Computed values

compound; symmetry; method; total magnetic moment [μB/formula unit]
NaCa2BiH2; Cmcm; DFT (r2SCAN); 0.00
Au2TiAl; Fm-3m, cubic; DFT (r2SCAN); 0.00
Cu2FeO3; Pc; DFT (r2SCAN); 0.00
Li3Zn4AsS8; P-4, tetragonal; DFT (r2SCAN); 0.00